DFT results

formula & symmetry & functional & fully spin-polarised energy range at the top of the valence band [eV] & E$_{CBM}$(opposite spin) − E$_{CBM}$ [eV] \\
\hline
C10H12CoN2O8S2 & C2/c & r2SCAN+rVV10 & 0.60 & 0.62 \\
Fr3FeCl5 & I4/mcm & r2SCAN+U+rVV10 & 0.86 & 0.88 \\